DFT results

| Crystal | Space group | Method | Eem(Mn²⁺) from r²SCAN+U [eV] |
|---|---|---|---|
| Mg3O4Zn | R-3m, no. 166 | r2SCAN+U, scaled to measurement | 1.73 |